Computed values

BaMg$_{5}$P$_{4}$ [P$\bar{3}$m1] (uniaxial strain ∥ [1$\bar{1}$00]: +0.75%) was studied in DFT-PBEsol, where its total (electronic + ionic) dielectric constant equals 20.
Ag$_{2}$ZnSiS$_{2}$Te$_{2}$ [C2] was studied in DFT-PBEsol (remark: doubtful), where its total (electronic + ionic) dielectric constant equals 12.
Within DFT-PBEsol, tetragonal YOF [P4/nmm] (+4.5% shear strain between [110] and [001]) is found to have a total (electronic + ionic) dielectric constant of 15.
BaSrAl$_{3}$GaO$_{8}$ [P3] was studied in DFT-PBEsol, where its total (electronic + ionic) dielectric constant equals 15.
Within r2SCAN+U and HSE06, V$_{2}$O$_{3}$ (vanadium sesquioxide) [P$\bar{1}$] is found to have a total (electronic + ionic) dielectric constant of 15.
Within DFT (r2SCAN), PbTiTeO$_{6}$ [P312] is found to have a total (electronic + ionic) dielectric constant of 27.
Mg(ClO$_{4}$)$_{2}$ (magnesium perchlorate) [P2$_{1}$/c] was studied in DFT (r2SCAN), where its total (electronic + ionic) dielectric constant equals 5.
Na$_{5}$P$_{3}$O$_{10}$ (sodium tripolyphosphate) [C2/c] was studied in DFT (r2SCAN), where its total (electronic + ionic) dielectric constant equals 7.
Ba$_{3}$Sr$_{3}$O$_{2}$S$_{4}$ [Cm] was studied in DFT-PBEsol, where its total (electronic + ionic) dielectric constant equals 27.
Sc$_{2}$InAlN$_{4}$ [Cmmm] was studied in DFT-PBEsol (remark: doubtful), where its total (electronic + ionic) dielectric constant equals 45.
Within r2SCAN+U and HSE06, Ca$_{2}$Mo$_{3}$O$_{8}$ [P$\bar{1}$] is found to have a total (electronic + ionic) dielectric constant of 13.
Within DFT (r2SCAN), Mg$_{4}$ZnS$_{3}$Se$_{2}$ [R3m] ((0001) in-plane biaxial strain of -0.5%) is found to have a total (electronic + ionic) dielectric constant of 7.